DFT results

orthorhombic praseodymium gallate(001) surface, top layer 2 O, then O, from the bulk band edges / HSE06 (remark: 4f levels left out) / surface electron affinity 1.9 eV
Sr4SeS3(101) surface (space group C2/m, monoclinic), top layer Sr4SeS3, then Sr4SeS3, from the bulk band edges / r2SCAN+rVV10 / surface electron affinity 2.1 eV
Mg5CdS6 (space group C2/m), (010) surface, 5.5 Å film / WC / surface electron affinity 3.9 eV
InSbSeTe2, neutral V_Se center in a sheet, 35 atoms/cell / HSE06 (remark: doubtful) / electron affinity 4.5 eV
CaI2 (calcium iodide) (space group R-3m, rhombohedral), 2D sheet, 4 monolayers / r2SCAN+rVV10 / surface electron affinity 2.8 eV
MnSO3·3H2O (space group P21/c), (010) surface, ending in O (out of O2H) over H, H, OH (out of O2H) and S, from the bulk band edges / r2SCAN+U+rVV10 / surface electron affinity 1.1 eV
Mg2SeS (space group P3m1), (10-10) surface, ending in MgSe over MgS, from the bulk band edges / r²SCAN / surface electron affinity 3.3 eV
Bi3AsS6(130) surface (space group Cmc21, orthorhombic), top layer 2 S, then Bi, from the bulk band edges / r2SCAN+rVV10 / surface electron affinity 3.9 eV
Mg2TaN3(20-1) surface (space group C2/c, monoclinic), top layer Mg2TaN3, then Mg2TaN3, from the bulk band edges / HSE06 / surface electron affinity 2.5 eV
pyrite-type SnO2 (space group Pa-3), (111) surface, ending in 3 O over Sn4O2, from the bulk band edges / r²SCAN / surface electron affinity 6.8 eV; vs measured: SnO2 (P42/mnm): surface electron affinity 4.8 eV
Ga3BN4(010) surface (space group Cm, monoclinic), top layer Ga3BN4, then Ga3BN4, from the bulk band edges / r²SCAN / surface electron affinity 2.7 eV
CoAl4B2O10 (space group P21/c), (100) surface, ending in half a plane of Co over O, from the bulk band edges / r2SCAN+U / surface electron affinity 2.0 eV
CsTa3O6(SeO3)2(10-12) surface (space group P-3m1, trigonal), top layer O, then O and Se, from the bulk band edges / HSE06 / surface electron affinity 4.4 eV
trirutile Ta2VO6(110) surface, top layer 2 O, then O, from the bulk band edges / r2SCAN+U / surface electron affinity 4.4 eV
SrZnCr(PO4)2(-111) surface (space group P-1, triclinic), top layer Zn (out of ZnO), then O (out of ZnO) and O, from the bulk band edges / HSE06 / surface electron affinity 1.7 eV
Pb4SnSeTe4(110) surface (space group I4mm, tetragonal), film thickness 12.7 Å / vdW-DF3-opt1 / surface electron affinity 3.8 eV
CdZnSe2(015) surface (space group Pnma, orthorhombic), top layer CdSe, then Se, from the bulk band edges / HSE06 / surface electron affinity 4.1 eV
MnGeO4 (space group Cmmm), (010) surface, ending in O over MnGeO2, from the bulk band edges / HSE06 / surface electron affinity 6.7 eV
MgGeSb2 (space group P3m1), (11-20) surface, 8.9 Å film / WC / surface electron affinity 4.7 eV
VTe2H (space group R3m, rhombohedral), 2D sheet, 3 monolayers / r2SCAN+D3(BJ) / surface electron affinity 4.1 eV